Computed values

Within Stillinger-Weber (force field), Cd2SSe (Cm) is found to have a conventional cell volume of 629.4 Å³ and a number of formula units Z of 6.
Within PET-OMat-S (machine-learned potential), CsNaPdH2 (R3m) is found to have a unit cell volume (hexagonal axes) of 402.0 Å³ and a number of atoms in the cell of 15.
Li2TaNbO6 (R3) was studied in MACE-MPA-0 (machine-learned potential), where its cell volume (hexagonal axes, 30 atoms) equals 350.7 Å³.
Within SG4, Ta3In (P4/mmm) is found to have a unit cell volume of 73.70 Å³, a number of formula units Z of 1 and a volume per atom of 18.43 Å³.
CoNiB2 (Amm2) was studied in PET-OMat-S (machine-learned potential), where its unit-cell volume (Z = 2) equals 63.32 Å³.
PbHf2ZrO7 (P21/m) was studied in r2SCAN, where its unit cell volume equals 319.1 Å³ and its number of formula units Z equals 2.
CuSnF6 (P-1) was studied in PBEsol, where its unit-cell volume equals 108.7 Å³ and its number of formula units Z equals 1.
HfTeS4 (C2/m) was studied in rev-vdW-DF2, where its unit cell volume (12 atoms) equals 281.3 Å³.